Calculated properties

Within PBEsol+U, monoclinic Zn2MnWO6 (P21/c, no. 14) is found to have a magnetic moment of 0.50 μB/atom.